First-principles data

formula & space group & functional & result \\
\hline
orthorhombic La-In-Ga compound La₅In₂Ga & Pbam & r2SCAN meta-GGA & unscreened Drude plasma energy 1.90 eV; minimum unscreened plasma energy over polarizations 1.50 eV; lowest plasmon energy ħω_pl 11.58 eV; −ε′/ε″ (633 nm) 0.18; fraction of incident sunlight absorbed by an opaque specimen 40 %; luminous transmittance T_lum for a 10 nm thin film 22 % \\
rhombohedral Y-Cu-Ag-Zn compound Y₄CuAg₂Zn & R3̄m & r2SCAN meta-GGA & unscreened Drude plasma energy 4.40 eV; lowest plasmon energy ħω_pl 11.82 eV; −ε′/ε″ (633 nm) 0.28; fraction of incident sunlight absorbed by an opaque specimen 42 %; luminous transmittance T_lum for a 10 nm thin film 45 %; width of the hyperbolic region 0.00 eV \\
hexagonal Ti₃RhC₂ (titanium rhodium carbide) & P6₃/mmc & r2SCAN meta-GGA & unscreened Drude plasma energy 3.80 eV; minimum unscreened plasma energy over polarizations 2.54 eV; lowest plasmon energy ħω_pl 11.66 eV; −ε′/ε″ (633 nm) 0.05; fraction of incident sunlight absorbed by an opaque specimen 43 %; luminous transmittance T_lum for a 10 nm thin film 24 % \\
orthorhombic Ba-Ga-Sn compound Ba₂GaSn₃ & Pmm2 & r2SCAN meta-GGA & unscreened Drude plasma energy 3.90 eV; minimum unscreened plasma energy over polarizations 2.44 eV; lowest plasmon energy ħω_pl 10.43 eV; fraction of incident sunlight absorbed by an opaque specimen 50 %; luminous transmittance T_lum for a 10 nm thin film 33 %; width of the hyperbolic region 0.00 eV \\
orthorhombic tungsten hemicarbide & - & r2SCAN meta-GGA & unscreened Drude plasma energy 5.01 eV; minimum unscreened plasma energy over polarizations 4.34 eV; −ε′/ε″ (633 nm) 0.18; fraction of incident sunlight absorbed by an opaque specimen 37 %; luminous transmittance T_lum for a 10 nm thin film 25 %; width of the hyperbolic region 0.00 eV \\
orthorhombic Sr-Ir-Zn compound Sr₄IrZn₃ & Pmm2 & r2SCAN meta-GGA & unscreened Drude plasma energy 3.12 eV; minimum unscreened plasma energy over polarizations 1.66 eV; lowest plasmon energy ħω_pl 6.88 eV; −ε′/ε″ (633 nm) 0.38; fraction of incident sunlight absorbed by an opaque specimen 40 %; luminous transmittance T_lum for a 10 nm thin film 40 % \\
Lu2Ni2In & P4/mbm & r2SCAN meta-GGA & unscreened Drude plasma energy 3.90 eV; minimum unscreened plasma energy over polarizations 3.48 eV; lowest plasmon energy ħω_pl 14.25 eV; −ε′/ε″ (633 nm) 0.19; fraction of incident sunlight absorbed by an opaque specimen 37 %; luminous transmittance T_lum for a 10 nm thin film 26 % \\
orthorhombic Ba-La-Rh-In compound BaLaRh₂In₄ & Amm2 & r2SCAN meta-GGA & unscreened Drude plasma energy 3.42 eV; minimum unscreened plasma energy over polarizations 3.20 eV; lowest plasmon energy ħω_pl 11.41 eV; fraction of incident sunlight absorbed by an opaque specimen 46 %; luminous transmittance T_lum for a 10 nm thin film 24 %; width of the hyperbolic region 0.00 eV \\
Ba2Au4In2Ga & I4/mmm & r2SCAN meta-GGA & unscreened Drude plasma energy 5.04 eV; minimum unscreened plasma energy over polarizations 4.93 eV; lowest plasmon energy ħω_pl 10.51 eV; −ε′/ε″ (633 nm) 0.76; fraction of incident sunlight absorbed by an opaque specimen 33 %; luminous transmittance T_lum for a 10 nm thin film 39 % \\
orthorhombic TaAlGe (tantalum aluminum germanide) & F222 & r2SCAN meta-GGA & unscreened Drude plasma energy 4.53 eV; minimum unscreened plasma energy over polarizations 4.44 eV; lowest plasmon energy ħω_pl 18.99 eV; fraction of incident sunlight absorbed by an opaque specimen 49 %; luminous transmittance T_lum for a 10 nm thin film 24 %; width of the hyperbolic region 0.00 eV \\
tetragonal Ta-Nb-V-Rh compound TaNbVRh & P4mm & r2SCAN meta-GGA & unscreened Drude plasma energy 4.46 eV; minimum unscreened plasma energy over polarizations 3.64 eV; lowest plasmon energy ħω_pl 12.78 eV; −ε′/ε″ (633 nm) 0.17; fraction of incident sunlight absorbed by an opaque specimen 35 %; luminous transmittance T_lum for a 10 nm thin film 16 % \\
orthorhombic La-Rh-Ga compound La₂Rh₅Ga₄ & Fmmm & r2SCAN meta-GGA & unscreened Drude plasma energy 3.23 eV; minimum unscreened plasma energy over polarizations 2.03 eV; lowest plasmon energy ħω_pl 12.27 eV; −ε′/ε″ (633 nm) 0.08; fraction of incident sunlight absorbed by an opaque specimen 41 %; luminous transmittance T_lum for a 10 nm thin film 28 % \\
tetragonal V-Ni-Ga compound VNi₃Ga₂ & P4/mmm & r2SCAN meta-GGA & unscreened Drude plasma energy 4.12 eV; minimum unscreened plasma energy over polarizations 3.51 eV; lowest plasmon energy ħω_pl 15.21 eV; fraction of incident sunlight absorbed by an opaque specimen 43 %; luminous transmittance T_lum for a 10 nm thin film 26 %; width of the hyperbolic region 0.00 eV \\
trigonal BaLaNi₂As₂ (barium lanthanum nickel arsenide) & P3̄m1 & r2SCAN meta-GGA & unscreened Drude plasma energy 3.15 eV; minimum unscreened plasma energy over polarizations 0.79 eV; lowest plasmon energy ħω_pl 12.54 eV; fraction of incident sunlight absorbed by an opaque specimen 55 %; luminous transmittance T_lum for a 10 nm thin film 45 %; width of the hyperbolic region 0.14 eV \\
tetragonal SmCoSi₃ (samarium cobalt silicide) & I4mm & r2SCAN meta-GGA & unscreened Drude plasma energy 4.05 eV; minimum unscreened plasma energy over polarizations 3.40 eV; lowest plasmon energy ħω_pl 17.41 eV; fraction of incident sunlight absorbed by an opaque specimen 43 %; luminous transmittance T_lum for a 10 nm thin film 18 %; width of the hyperbolic region 0.00 eV \\
hexagonal Th-Ni compound Th₃Ni₅ & P6̄2m & r2SCAN meta-GGA & unscreened Drude plasma energy 3.53 eV; minimum unscreened plasma energy over polarizations 3.18 eV; lowest plasmon energy ħω_pl 13.50 eV; fraction of incident sunlight absorbed by an opaque specimen 41 %; luminous transmittance T_lum for a 10 nm thin film 18 %; width of the hyperbolic region 0.00 eV \\
CaRhSn & P-62m & r2SCAN meta-GGA & unscreened Drude plasma energy 3.35 eV; minimum unscreened plasma energy over polarizations 2.45 eV; lowest plasmon energy ħω_pl 12.93 eV; −ε′/ε″ (633 nm) 0.28; fraction of incident sunlight absorbed by an opaque specimen 39 %; luminous transmittance T_lum for a 10 nm thin film 29 % \\
rhombohedral Ni-Pd-Zn compound Ni₂Pd₂Zn₃ & R3̄m & r2SCAN meta-GGA & unscreened Drude plasma energy 5.19 eV; minimum unscreened plasma energy over polarizations 4.96 eV; lowest plasmon energy ħω_pl 12.49 eV; −ε′/ε″ (633 nm) 0.48; fraction of incident sunlight absorbed by an opaque specimen 36 %; luminous transmittance T_lum for a 10 nm thin film 29 % \\
orthorhombic La₃InGe₂ (lanthanum indium germanide) & Immm & r2SCAN meta-GGA & unscreened Drude plasma energy 1.98 eV; minimum unscreened plasma energy over polarizations 1.62 eV; lowest plasmon energy ħω_pl 12.22 eV; fraction of incident sunlight absorbed by an opaque specimen 48 %; luminous transmittance T_lum for a 10 nm thin film 25 %; width of the hyperbolic region 0.00 eV \\
cubic Mn-Fe-Ru compound MnFe₂Ru & F4̄3m & r2SCAN meta-GGA & unscreened Drude plasma energy 3.29 eV; lowest plasmon energy ħω_pl 15.13 eV; −ε′/ε″ (633 nm) 0.07; fraction of incident sunlight absorbed by an opaque specimen 36 %; luminous transmittance T_lum for a 10 nm thin film 14 %; average interband ε₂ between 800 and 2500 nm 54 \\
trigonal Sc-Mg-Cu compound Sc₂Mg₃Cu₄ & P3̄m1 & r2SCAN meta-GGA & unscreened Drude plasma energy 4.74 eV; lowest plasmon energy ħω_pl 12.81 eV; −ε′/ε″ (633 nm) 0.76; fraction of incident sunlight absorbed by an opaque specimen 35 %; luminous transmittance T_lum for a 10 nm thin film 40 %; width of the hyperbolic region 0.00 eV \\
orthorhombic Ir-In-Sn compound IrIn₂Sn & Cmcm & r2SCAN meta-GGA & unscreened Drude plasma energy 4.10 eV; minimum unscreened plasma energy over polarizations 3.70 eV; lowest plasmon energy ħω_pl 13.65 eV; fraction of incident sunlight absorbed by an opaque specimen 41 %; luminous transmittance T_lum for a 10 nm thin film 18 %; width of the hyperbolic region 0.00 eV \\
tetragonal Ca-Ag-Al-Sn compound Ca₂Ag₃Al₄Sn & P4̄m2 & r2SCAN meta-GGA & unscreened Drude plasma energy 5.12 eV; minimum unscreened plasma energy over polarizations 4.26 eV; lowest plasmon energy ħω_pl 12.34 eV; fraction of incident sunlight absorbed by an opaque specimen 37 %; luminous transmittance T_lum for a 10 nm thin film 22 %; width of the hyperbolic region 0.00 eV \\
orthorhombic Pr-Ru-Al compound PrRu₂Al₁₀ & Cmcm & r2SCAN meta-GGA & unscreened Drude plasma energy 2.23 eV; minimum unscreened plasma energy over polarizations 2.07 eV; lowest plasmon energy ħω_pl 16.80 eV; fraction of incident sunlight absorbed by an opaque specimen 43 %; luminous transmittance T_lum for a 10 nm thin film 14 %; width of the hyperbolic region 0.00 eV \\
tetragonal Sr₂RhPtN (strontium rhodium platinum nitride) & P4/mmm & r2SCAN meta-GGA & unscreened Drude plasma energy 2.44 eV; minimum unscreened plasma energy over polarizations 1.53 eV; lowest plasmon energy ħω_pl 10.52 eV; fraction of incident sunlight absorbed by an opaque specimen 47 %; luminous transmittance T_lum for a 10 nm thin film 32 %; width of the hyperbolic region 0.16 eV \\
trigonal Mg-Ag-Zn compound Mg₃AgZn₈ & P3m1 & r2SCAN meta-GGA & unscreened Drude plasma energy 5.46 eV; minimum unscreened plasma energy over polarizations 5.22 eV; lowest plasmon energy ħω_pl 11.90 eV; −ε′/ε″ (633 nm) 0.59; fraction of incident sunlight absorbed by an opaque specimen 26 %; luminous transmittance T_lum for a 10 nm thin film 10 % \\
tetragonal Au-In-Sn compound Au₄In₃Sn & I4/mmm & r2SCAN meta-GGA & unscreened Drude plasma energy 8.49 eV; lowest plasmon energy ħω_pl 9.76 eV; −ε′/ε″ (633 nm) 1.4; fraction of incident sunlight absorbed by an opaque specimen 15 %; luminous transmittance T_lum for a 10 nm thin film 17 %; width of the hyperbolic region 0.00 eV \\
Ca3NiAu & C2/m & r2SCAN meta-GGA & unscreened Drude plasma energy 2.77 eV; minimum unscreened plasma energy over polarizations 2.64 eV; lowest plasmon energy ħω_pl 10.42 eV; −ε′/ε″ (633 nm) 0.76; fraction of incident sunlight absorbed by an opaque specimen 37 %; luminous transmittance T_lum for a 10 nm thin film 43 % \\
Pa2ZnAl3 & P63/mmc & r2SCAN meta-GGA & unscreened Drude plasma energy 3.06 eV; minimum unscreened plasma energy over polarizations 2.94 eV; lowest plasmon energy ħω_pl 15.38 eV; −ε′/ε″ (633 nm) 0.41; fraction of incident sunlight absorbed by an opaque specimen 33 %; luminous transmittance T_lum for a 10 nm thin film 22 % \\
orthorhombic BaIrP (barium iridium phosphide) & Cmce & r2SCAN meta-GGA & unscreened Drude plasma energy 1.82 eV; minimum unscreened plasma energy over polarizations 1.31 eV; lowest plasmon energy ħω_pl 12.11 eV; fraction of incident sunlight absorbed by an opaque specimen 62 %; luminous transmittance T_lum for a 10 nm thin film 35 %; width of the hyperbolic region 0.00 eV \\
monoclinic Sc-Zr-Zn compound ScZr₄Zn & C2/c & r2SCAN meta-GGA & unscreened Drude plasma energy 2.24 eV; minimum unscreened plasma energy over polarizations 2.12 eV; lowest plasmon energy ħω_pl 15.63 eV; −ε′/ε″ (633 nm) 0.23; fraction of incident sunlight absorbed by an opaque specimen 37 %; luminous transmittance T_lum for a 10 nm thin film 21 % \\
monoclinic Cu-Au-In compound Cu₂Au₈In & C2/m & r2SCAN meta-GGA & unscreened Drude plasma energy 7.44 eV; minimum unscreened plasma energy over polarizations 7.23 eV; −ε′/ε″ (633 nm) 1.9; fraction of incident sunlight absorbed by an opaque specimen 22 %; luminous transmittance T_lum for a 10 nm thin film 45 %; width of the hyperbolic region 0.00 eV \\